Calculated properties

BaPtGe (space group P213), (100) surface, ending in Ge over Ba by DFT-r2SCAN → surface energy σ 0.99 J/m^2
Ba4Sr5Ir (space group I4/mmm, tetragonal) by DFT-r2SCAN → shear elastic modulus 7.1 GPa, Young modulus 17.6 GPa, Poisson's ratio 0.24, calculated density 3.60 g cm⁻³, bulk modulus (K) 11.0 GPa, elastic anisotropy index Aᵁ 0.57
α-bismuth orthotantalate, missing Ta atom, at the allowed chemical potentials that minimize its formation energy by r2SCAN with HSE06 band edges → defect formation energy with E_F halfway between the VBM and CBM 4.57 eV
Zr3Mn3Ge2Si (space group P-62m, hexagonal), (10-10) surface, d_slab = 22.7 Å by HSEsol → electronic DOS in a window of about ±0.2 eV centered on the Fermi energy 0.269 states/eV per atom, DOS spin polarization near E_F -3.59 %, largest on-site spin moment 3.782 μ_B
MnPd9Sb2 (space group P4/mmm, tetragonal) by DFT-r2SCAN → Mn 3d partial density of states at the Fermi level per eV per Mn atom 0.091, Pd 4d partial density of states at the Fermi level per eV per Pd atom 0.18, Sb 5s partial density of states at the Fermi level per eV per Sb atom 0.028, Sb 5p partial density of states at the Fermi level per eV per Sb atom 0.22
Sc2Te (space group P4/nmm, tetragonal) by AM05 → electronic DOS in a window of about ±0.2 eV centered on the Fermi energy 0.999 states/eV per atom, Voigt–Reuss–Hill shear modulus 34.96 GPa, modulus of elasticity (Hill average) 87.70 GPa, C11 101.7 GPa, C12 56.17 GPa, C13 46.84 GPa
TaVRh2 (space group P4/mmm, tetragonal) by DFT-r2SCAN → molecular-field ordering temperature 420 K, Weiss temperature θ_W -457 K, bandwidth of spin-wave excitations 142 meV
ML SnS2/Au(111) by r2SCAN+rVV10 with HSE06 band edges (remark: this method failed a lab check: a barrier's change between two contacts, against spectra) → n-type Schottky barrier 0.197 eV, p-type Schottky barrier 2.267 eV
SrZrO3 (strontium zirconium trioxide) (space group Cmcm, orthorhombic) by DFT-r2SCAN → shortest Zr–O distance 2.09 Å, shortest Sr–O distance 2.51 Å
CsSb2S4 (space group P-1) by r2SCAN + spin-orbit coupling → intrinsic S at T = 900 K (DOS scattering model) -612 μV K⁻¹
Mg3ScN3 (space group R-3, rhombohedral) by DFT-r2SCAN → calculated density 3.11 g cm⁻³, E_coh 4.44 eV/atom
CaRuO4 (space group I41/amd, tetragonal) by DFT-r2SCAN → bulk elastic modulus 77 GPa
KCe(SO4)2·H2O (space group P21/c, monoclinic) by r2SCAN+U → 11 component of the elastic stiffness tensor in Voigt notation 72.3 GPa, 12 component of the elastic stiffness tensor in Voigt notation 30.0 GPa, 13 component of the elastic stiffness tensor in Voigt notation 31.5 GPa, 22 component of the elastic stiffness tensor in Voigt notation 37.6 GPa, 23 component of the elastic stiffness tensor in Voigt notation 21.9 GPa, 33 component of the elastic stiffness tensor in Voigt notation 79.6 GPa
AlGa4NP4 (space group R3m), -4.5% biaxial strain in the (0001) plane, other dimensions held by AM05 → computed band gap 0.00 eV
WMoB (space group Fmmm, orthorhombic), (1 0 1) surface by DFT-r2SCAN → surface energy σ 3.41 J/m^2
LaPuO5 (space group C2/c, monoclinic) by DFT-r2SCAN → conduction-band effective mass along c 2.0 m0, m_e* along b 3.7 m0, electron effective mass m* parallel to the reciprocal axis a* 18 m0